rhombohedral LaAsO3 (R-3m, rhombohedral) by r2SCAN+rVV10 → volume of the unit cell (hexagonal axes) 564.3 Å³, number of atoms in the cell 30
triclinic Cu2RuO3 (P-1, triclinic) by r2SCAN meta-GGA → unit-cell volume (Z = 4) 273.8 Å³
rhombohedral TiAl3O6 (R3, rhombohedral) by GGA-PBE → conventional cell volume (hexagonal axes) 279.0 Å³, number of atoms in the cell 30
monoclinic Cs2NaFe3O6 (C2, monoclinic) by r2SCAN meta-GGA → conventional cell volume (48 atoms) 825.1 Å³
monoclinic Co3Ni3Cu (Cm, monoclinic) by GGA-PBEsol → volume of the unit cell (Z = 2) 147.3 Å³, volume per atom 10.52 Å³
monoclinic Ca2Ni2Ga3 (C2/m, monoclinic) by MACE-MPA-0 (machine-learned potential) → conventional cell volume 260.0 Å³, number of atoms in the cell 14, volume per atom 18.57 Å³
trigonal IrAgCu2Al4 (P3m1, trigonal) by GGA-PBEsol → cell volume V (Z = 1) 118.6 Å³
tetragonal EuCuSH (P4/nmm, tetragonal) by SevenNet-l3i5 (machine-learned potential) → cell volume V (Z = 2) 128.0 Å³
tetragonal BaCaSn2O6 (P4/mmm, tetragonal) by GGA-PBE → unit cell volume 140.5 Å³, number of atoms in the cell 10
tetragonal Sc2HfNbGe2 (P-4m2, tetragonal) by GGA-PBEsol → conventional cell volume 115.2 Å³, number of formula units Z 1
cubic HfFe5 (F-43m, cubic) by HSE06 hybrid DFT → cell volume 332.6 Å³, number of atoms in the cell 24, volume per atom 13.86 Å³
tetragonal CdHgS2 (P-4m2, tetragonal) by HSE06 hybrid DFT → cell volume 205.8 Å³, number of formula units Z 2
zinc-blende BeS (F-43m, cubic) by PET-MAD (a learned potential that was trained on r2SCAN), at its own relaxed structure and not DFT's → unit cell volume 115.4 Å³, number of formula units Z 4
Ca2C4N4SeS3 (P1) by MACE-MPA-0+D3(BJ) (machine-learned potential) → cell volume V 249.9 Å³, number of atoms in the cell 14
rhombohedral P2O3 (R3m, rhombohedral) by rev-vdW-DF2 → cell volume (hexagonal axes) 251.9 Å³, number of formula units Z 3
cubic InMo (Pm-3m, cubic) by PET-MAD-S 1.6 (machine-learned potential) → unit cell volume 36.01 Å³, number of formula units Z 1, volume per atom 18.00 Å³